Simulation summary

HSE12s predicts that TaWMoC3 [R3] has a unit cell volume (hexagonal axes, 18 atoms) of 189.4 Å³.

revPBE+D3 predicts that CsCl-type ScAl has a unit cell volume of 36.26 Å³ and a number of atoms in the cell of 2.

hybrid DFT (HSE06) gives Nb3CrAl2B2 [P3m1, trigonal] a unit cell volume of 112.8 Å³ and a number of formula units Z of 1.

DFT (r2SCAN) predicts that LiMnNiSi [F-43m, cubic] has a unit cell volume of 185.9 Å³ and a number of formula units Z of 4.